Calculated properties

Al5As3S3 (Pmm2) | DFT (r2SCAN) (remark: signs depend on the cell's orientation) | piezoelectric stress constant (e15): -0.13 C/m² | piezoelectric stress constant (e24): -0.21 C/m² | piezoelectric stress constant (e31): -0.02 C/m² | piezoelectric stress constant (e32): -0.03 C/m² | piezoelectric stress constant (e33): 0.02 C/m²
ordered Mg0.25Cd0.75O (P-43m) | DFT (r2SCAN) (remark: signs depend on the cell's orientation) | piezoelectric stress constant (e14): 0.86 C/m²
half-Heusler TaRhSn | DFT (r2SCAN) (remark: signs depend on the cell's orientation) | piezoelectric stress constant (e14): -0.69 C/m²
Bi7O5F11 (C2) | DFT (r2SCAN) (remark: signs depend on the cell's orientation) | piezoelectric stress constant (e34): 0.24 C/m² | piezoelectric stress constant (e36): 0.31 C/m²